First-principles data

With r²SCAN+rVV10, we obtain for Au(111) grown on B6P(0001) a shortest nearest-neighbour distance across the interface of 2.12 angstrom and an interface dipole of -0.183 eV. With r²SCAN+rVV10, we obtain for TmTl(100) grown on LiI(100) a shortest nearest-neighbour distance across the interface of 3.07 angstrom and an interface dipole of 1.38 eV.